Simulation summary

CaCuSnS2 (Pm) by r²SCAN → formation enthalpy -1.1 eV/atom
Sn3SiGe4 (Cm), -3% [001] uniaxial strain by r²SCAN → V/N 27 Å3/atom